Within r2SCAN meta-GGA, Mg2Sn3ZnO6 (Pm) is found to have a mean electron mass of 0.50 electron masses.
BaMoSe4 (I41/a, #88) was studied in LAK, where its mean electron mass equals 1.02 electron masses.
Within PBEsol+D3(BJ), Na3Sr2CaAsSb2 (Amm2, #38) is found to have a mean electron mass of 0.25 electron masses.
Within r2SCAN meta-GGA, NaBeB3O6 (Pna21, #33) is found to have a mean electron mass of 0.61 electron masses.
Gd2TeSe2 (Immm, #71) was studied in r2SCAN+rVV10, where its mean electron mass equals 0.58 electron masses.
Ce2H2I3Cl (P3m1) was studied in r2SCAN+rVV10, where its mean electron mass equals 50.00 electron masses.
Within r2SCAN meta-GGA, SrNF (C2/m, #12) is found to have a mean electron mass of 0.91 electron masses.
KAg3Cd(CN)6 (P312) was studied in r2SCAN meta-GGA, where its mean electron mass equals 0.62 electron masses.
CuZn2TeO6 (P21/c, #14) was studied in r2SCAN meta-GGA, where its mean electron mass equals 11.00 electron masses.
ordered Hg0.6Zn0.4Te (I-4m2, #119) was studied in HSE06 hybrid DFT, where its mean electron mass equals 0.05 electron masses.
Within r2SCAN meta-GGA, InGaGe2O7 (Imma, #74) is found to have a mean electron mass of 0.23 electron masses.
Within r2SCAN meta-GGA, ordered GdAgSe0.5S1.5 (Cm, #8) is found to have a mean electron mass of 0.46 electron masses.
HgGaF6 (P-1) was studied in r2SCAN meta-GGA, where its mean electron mass equals 4.00 electron masses.
Ga2Al4AsP5 (P3m1, #156) was studied in r2SCAN meta-GGA, where its mean electron mass equals 0.34 electron masses.
Within optB86b-vdW, Mg2Sb3As (C2) is found to have a mean electron mass of 0.23 electron masses.
Mg2VCl6 (C2/m, #12) was studied in r2SCAN+U+rVV10, where its mean electron mass equals 6.10 electron masses.